With BLYP, we obtain for NbTiSi2 [No. 65] a cell volume of 130.6 Å³ and a number of atoms in the cell of 8. With HSEsol, we obtain for Heusler Ni2NbGa a conventional cell volume of 203.0 Å³, a number of atoms in the cell of 16 and a volume per atom of 12.69 Å³. Calculations on Heusler Co2NbAl [Fm-3m] with r2SCAN+rVV10 yield a conventional cell volume (16 atoms) of 207.5 Å³. With MACE-MPA-0 (machine-learned potential), we obtain for ordered Ge0.8Si0.2 [No. 139] a cell volume V of 191.1 Å³ and a number of atoms in the cell of 10.